First-principles data

## Au8AgIn2 (C2/m)
GGA-PBEsol results
average DOS within approximately ±0.4 eV of the Fermi level: 0.297 states/eV per atom

## CsLaS2 (R3m)
HSE results
theoretical E_gap: 3.52 eV

## FeTc3Th2 (C2/m)
r²SCAN results
maximum local magnetic moment: 2.73 μ_B
μ_0M: 0.00 T
spin polarization ratio at the Fermi energy (absolute value): 0.00 %
FM stabilisation energy against the most favourable competing order: -13 meV per magnetic atom

## Ba2Ca2BiSbS (I4mm)
r2SCAN shifted to the HSE06 gap+SOC results
theoretical excess of the optical onset over the energy gap: 0.08 eV
E_onset (direct absorption, α = 10/μm): 1.81 eV
direct absorption coefficient at 589 nm: 23 per μm
ideal solar cell efficiency for a 0.5 μm thick absorber with direct absorption only: 17.9 %

## MnPd7 (Fm-3m)
r²SCAN results
remark: not the ground state; doubtful: two programs disagree under PBEsol
average DOS within approximately ±0.2 eV of the Fermi level: 1.001 states/eV per atom
spin polarization near the Fermi level: -42.03 %
maximum spin magnetic moment on a single atom: 4.364 μ_B

## MgCd4Te5 (I-4m2), (1110) surface, ending in MgCd4Te5 over MgCd4Te5, from the bulk band edges
HSE results
surface electron affinity: 3.99 eV

## NiPtZnIn (F-43m)
r²SCAN results
theoretical energy gap including spin-orbit interaction: 0.00 eV

## RhTa5 (Cmmm)
r²SCAN results
ρλ along the worst axis: 16.7 ×10⁻¹⁶ Ω m²

## Sc2MgAg2 (P4/mbm)
r²SCAN results
⟨V_Bader⟩(Sc): 12.8 Å3
⟨V_Bader⟩(Mg): 11.0 Å3
⟨V_Bader⟩(Ag): 33.9 Å3

## ordered Ba0.5Ca0.5O (Pnma)
r²SCAN results
heat capacity per unit mass at constant volume and 298 K: 0.420 J/(g K)

## CuGa3La2Zn4 (P-4m2)
r²SCAN results
plasma energy: 4.55 eV
√⟨v_F²⟩: 6.36 ×10⁵ m/s
product of electrical resistivity ρ and carrier mean free path λ: 15.8 ×10⁻¹⁶ Ω m²
ω_p,min: 4.34 eV
maximum Drude plasma frequency: 4.65 eV
ρ × λ (best axis): 14.2 ×10⁻¹⁶ Ω m²

## AlCs3P2 (P21/c)
r2SCAN+rVV10 results
b-axis electron effective mass: 0.35 m_0
electron effective mass perpendicular to the ab plane: 0.40 m_0
a-axis electron effective mass: 0.52 m_0

## Ca3NiZn3 (C2/m)
r²SCAN results
CIE L*: 84
a*: -2
CIE 1976 b* coordinate: 3
chroma in the CIE L*a*b* colour space: 3

## Na5O5U (C2/m)
r²SCAN results
shear elastic modulus: 41 GPa
Young's modulus (Y): 103 GPa

## GaMgPd (I4mm)
WC results
average DOS within approximately ±0.2 eV of the Fermi level: 0.283 states/eV per atom
mean Fermi speed: 8.596 10⁵ m/s

## Ca3OSi (Imma), point defect v_O^{×}, O-rich conditions
r²SCAN results
formation enthalpy: 7.33 eV

## Ca3Ga2O6 (I4/mmm), electrons
HSE06+SOC results
Seebeck coefficient at 300 K and a carrier concentration of 1e+18 cm⁻³: -393 uV/K
Seebeck coefficient at 300 K and a carrier concentration of 1e+19 cm⁻³: -204 uV/K
Seebeck coefficient at 300 K and a carrier concentration of 1e+20 cm⁻³: -69 uV/K

## UPdIn (P-62m), (10-10) surface, 12.4 Å film
PET-OMat-S (machine-learned potential) results
surface energy σ: 1.16 J m⁻²

## CO2 (P42/mnm), at a pressure of 2 GPa
DFT-LDA results
theoretical E_g^dir: 7.018 eV

## MoO5Sr2 (C2/m)
r2SCAN+SOC results
spin-orbit-induced spin splitting in the valence band: 0.00 meV
valence-band linear Rashba/Dresselhaus spin-splitting coefficient: 0.00 eV Å
magnitude of the conduction-band spin splitting: 0.00 meV
spin-splitting coefficient α_CB: 0.00 eV Å

## Hg2Ru2O7 (Fd-3m)
r²SCAN results
EFG V_zz (Ru): -1.06 ×10²¹ V/m²
Ru quadrupolar coupling constant C_Q (absolute value): 11.8 MHz
highest Ru NQR frequency: 3.46 MHz

## ordered Mg0.75Hg0.25Se (R-3m)
PBEsol+D3(BJ) results
hole eff. mass (directional harmonic avg.): 0.462 m_0

## Ca2Cl5Rb (Immm), at a pressure of 6 GPa
PET-MAD-S 1.6+D3(BJ) (machine-learned potential) results
volume per atom: 23.0 Å^3/atom

## Cr2FeIrO8 (Cmmm)
r2SCAN+U results
enthalpy of formation: -1.64 eV per atom